Calculations on Ti2WIn in P4/mmm with r2SCAN meta-GGA yield a density of 9.406 g/cm³, a mean distance to the nearest neighbour of 2.780 Å, a lattice constant a of 3.293 Å, a lattice constant c of 6.419 Å and a mean distance from the In site to its 14 nearest neighbours of 3.078 Å.
With r2SCAN meta-GGA, we obtain for Ta2Mn2NbNi in C2/m a density of 12.17 g/cm³, a mean distance to the nearest neighbour of 2.567 Å, a mean distance from Nb to its 6 nearest neighbours of 2.441 Å and a mean distance from Mn to its 6 nearest neighbours of 2.461 Å.